According to r2SCAN+rVV10, C₁₈H₂₀MnN₄O₈ in #2 has a spacing between the uppermost valence band and the next one of like spin of 0.17 eV and an energy distance to the opposite-spin VBM of 2.23 eV. According to r2SCAN+U, BaSrFe₄O₈ in #44 has a spacing between the uppermost valence band and the next one of like spin of 0.01 eV. According to r2SCAN+U, MnVO₄·H₂O in #15 has a spacing between the uppermost valence band and the next one of like spin of 0.00 eV. At the r2SCAN+U level, RbMn(SO4)2 in C2/m shows a spacing between the uppermost valence band and the next one of like spin of 0.37 eV. According to r2SCAN, Rb2AcPuO6 in Fm-3m has a spacing between the uppermost valence band and the next one of like spin of 0.00 eV. At the r2SCAN+rVV10 level, Rb₄CeNp₃S₈ in #166 shows a spacing between the uppermost valence band and the next one of like spin of 0.14 eV and an energy distance to the opposite-spin VBM of 2.31 eV. At the r2SCAN+rVV10 level, RbCaRuCl₆ in #149 shows a spacing between the uppermost valence band and the next one of like spin of 0.00 eV. At the r2SCAN+rVV10 level, NaInPaBr6 in P-31c shows a spacing between the uppermost valence band and the next one of like spin of 0.00 eV and an energy distance to the opposite-spin VBM of 0.87 eV. At the r2SCAN+U level, NiGa₂MoO₆ in #15 shows a spacing between the uppermost valence band and the next one of like spin of 0.01 eV. At the r2SCAN level, Cu₃Nb₂O₈ in #2 shows a spacing between the uppermost valence band and the next one of like spin of 0.06 eV. According to r2SCAN, Ba2CuO2F2 in I4/mmm has a spacing between the uppermost valence band and the next one of like spin of 1.09 eV. According to r2SCAN+U, KCe₂Cl₄F₃ in #65 has a spacing between the uppermost valence band and the next one of like spin of 0.00 eV and an energy distance to the opposite-spin VBM of 1.78 eV.